Simulation summary

Compound, Symmetry, System, Functional, Result
Cu2InBSe4(102) surface, I-4, "Se-terminated, with Cu2InBSe2 beneath, from the bulk band edges", r2SCAN, surface electron affinity 4.22 eV
calcium platinum aluminum phosphide Ca2Pt7AlP3, I-4m2, -, r2SCAN, resistivity times mean free path along worst axis 189 ×10⁻¹⁶ Ω m²
"AlGaP (31.25% Al)–GaAsP (81.25% P) heterointerface, pseudomorphic on AlAs0.125P0.875(001)", -, -, HSE06 + SOC, electron barrier from the first layer into the second 0.229 eV; hole barrier from the first layer into the second -0.280 eV; theoretical first layer's gap 2.14 eV; theoretical second layer's gap 2.09 eV
Y-Ag-Au-Ga compound Y2AgAu4Ga3, P-4m2, -, r2SCAN, theoretical band gap 0.00 eV
CH3NH3F, R3m, -, r2SCAN+rVV10, "rms displacement at 298 K (F, c) 0.211 Å; rms displacement at 298 K (F, perpendicular to c) 0.165 Å"
InAl5P2As4, P3m1, 2 GPa, HSE06, mean electron mass 0.33 electron masses
AgMnO4, P21/c, Sr on Ag's site, r2SCAN with HSE06 band edges, transition level above valence band (+1/0) 1.27 eV; transition level below conduction band (+1/0) 0.17 eV
Ca-Pt-Al compound CaPt2Al5, Immm, -, r2SCAN, states at the Fermi level 0.27 per eV per atom